First-principles data

A titanium atom occupying an aluminum lattice site in SrAl4O7 (C2/c, No. 15) (8f (0.17, 0.09, 0.79)) was studied in DFT-HSE06, where its transition level above valence band (+1/0) equals 3.91 eV and its transition level below conduction band (+1/0) equals 1.64 eV.
LaO2 (C2/m, No. 12) was studied in DFT-PBEsol, where its shear modulus (Hill average) equals 54.50 GPa, its Young's modulus (Hill average) equals 143.6 GPa, its Poisson's ratio (Hill average) equals 0.318, its longitudinal speed of sound in a polycrystal equals 5.698 km/s and its transverse speed of sound in a polycrystal equals 2.946 km/s.
clinosafflorite (CoAs2) was studied in r²SCAN+SOC (remark: The undoped crystal's own electrons and holes change the coefficient by 10 μV/K or more up to 10¹⁸ per cm³ at 300 K, up to 10²⁰ at 600 K and up to 10²⁰ at 900 K, and the second set's often at heavier doping and lower temperature too. Those values, of which some even have their sign reversed, hang on the gap, and on giving electrons and holes the same relaxation time. r2SCAN usually makes a gap too narrow. HSE06 gives these bands a gap of 0.28 eV), where its undoped conductivity over relaxation time (300 K) equals 0.034 ×10¹⁸ per Ω m s, its undoped conductivity over relaxation time (600 K) equals 1.2 ×10¹⁸ per Ω m s and its undoped conductivity over relaxation time (900 K) equals 4.7 ×10¹⁸ per Ω m s.
Within r²SCAN+rVV10, CaSe2 (C2/c) is found to have an elastic constant (C44) of 32.5 GPa, an elastic constant (C55) of 11.0 GPa, an elastic constant (C66) of 32.0 GPa, an elastic constant (C15) of 1.7 GPa, an elastic constant (C25) of 6.1 GPa and an elastic constant (C35) of 1.8 GPa.
TaCu2Al3 (P4/mmm) (on the lattice of TaCu2Zn3) was studied in DFT-PBEsol, where its resistivity times mean free path, ρλ (along c) equals 14.79 10⁻¹⁶ Ω m².
Within DFT-r2SCAN, Eu(BF4)2 (C2/m, No. 12) is found to have a magnetisation of 0.64 T.
BaLaIn6 (Pmm2, No. 25) was studied in DFT-r2SCAN, where its states at the Fermi level per eV per atom of its element (Ba 5d) equals 0.44, its states at the Fermi level per eV per atom of its element (La 5d) equals 0.66, its states at the Fermi level per eV per atom of its element (La 4f) equals 0.11, its states at the Fermi level per eV per atom of its element (In 5s) equals 0.054 and its states at the Fermi level per eV per atom of its element (In 5p) equals 0.28.
The (102) surface of TiNbIr2 (P4/mmm) (ending in Ir over TiNb) was studied in DFT-r2SCAN, where its outer atoms move out from slab middle (Ir) equals -0.38 Å.
Within DFT-r2SCAN, silver dissolved at low concentration in Co15AgB16 (Cm, No. 8) is found to have a heat of solution of the dopant of 3.03 eV, a heat of solution of the dopant at saturation of 3.03 eV and a change of volume by one atom of the dopant of 7.3 Å³.
Ag2CuGeS4 (I-4, No. 82) was studied in DFT-r2SCAN, where its mean Bader basin volume (Ag) equals 21.0 Å³, its mean Bader basin volume (Cu) equals 13.4 Å³, its mean Bader basin volume (Ge) equals 13.3 Å³ and its mean Bader basin volume (S) equals 24.3 Å³.
Within r²SCAN+rVV10, KPb2LaCl8 (Pmmm) is found to have a field gradient Vzz (K) of 0.55 ×10²¹ V/m², a field gradient's asymmetry (K) of 0.48, a quadrupole coupling size (K) of 0.806 MHz, a highest NQR line (K) of 0.418 MHz, a field gradient Vzz (Pb) of -7.97 ×10²¹ V/m² and a field gradient's asymmetry (Pb) of 0.90.
C2H8N2 (P21/c) (at 4 GPa) was studied in r²SCAN+D3(BJ), where its electron effective mass equals 0.57 m_e.
ZrCuZn (P-6m2, No. 187) was studied in DFT-r2SCAN, where its width of hyperbolic range equals 0.00 eV and its mean interband ε2 from 800 to 2500 nm equals 37.
The (001) surface plane of Ba3Ti2O6 (I4/mmm, No. 139) was studied in DFT-r2SCAN, where its work function equals 2.0 eV.
Li4Mn3O7 (P-1, No. 2) was studied in r²SCAN+U, where its hole mass (at 4° from [110]) equals 2.4 m_e, its hole mass (at 8° from the normal to the ab plane) equals 16 m_e and its hole mass (at 8° from [1−10]) equals 26 m_e.
Li2NiPt6Ga3 (I4/mmm, No. 139) (double counting: fixed, bands: r2scan, kelvin: 600) was studied in r²SCAN+DMFT at 600 K with a fixed double counting, paramagnetic, where its paramagnet's gap by DMFT equals 0.0 eV, its mass enhancement by DMFT equals 1.44, its electronic heat capacity coefficient γ by DMFT, per formula unit equals 15.5 mJ/(mol K²), its paramagnet's largest lasting local moment along one axis by DMFT equals 0.35 μB and its largest instantaneous local moment along one axis by DMFT equals 1.00 μB.
Within DFT-r2SCAN, Mn3Ni (Fm-3m, No. 225) is found to have an absorption of a small sphere in water (400 to 700 nm) of 12 μm²/μm³ and an absorption of a small sphere in water (700 to 1350 nm) of 9.8 μm²/μm³.
Within DFT-r2SCAN, ScInPbBr6 (P312, No. 149) is found to have a bulk modulus of 16 GPa.
ordered GaSe0.5S0.5 (R3m, No. 160) was studied in r²SCAN+D3(BJ), where its calculated smallest direct gap equals 1.746 eV.
Within r²SCAN-L, PdAg (Pmmn, No. 59) is found to have a formation energy of -0.1 eV/atom.
Ag6SnTe4 (Fmm2, No. 42) was studied in r²SCAN+rVV10, where its states at Fermi level with spin-orbit coupling equals 0.008 per eV per atom.
Within DFT-r2SCAN, Ca6Cr2N6H (R-3, No. 148) is found to have an energy above hull of 0.0 meV/atom, a cohesive energy of 4.46 eV/atom and a density of 3.35 g/cm³.
Within r²SCAN+U+rVV10, MnGa2I6Cl2 (C2/m, No. 12) is found to have a nearest neighbours (Ga–Cl) of 2.24 Å, a nearest neighbours (Ga–I) of 2.50 Å and a nearest neighbours (Mn–Cl) of 2.61 Å.
Within DFT-r2SCAN, Cu2GeS3 (Imm2, No. 44) is found to have a mean linear thermal expansion (1000 K) of 13.3 ppm/K.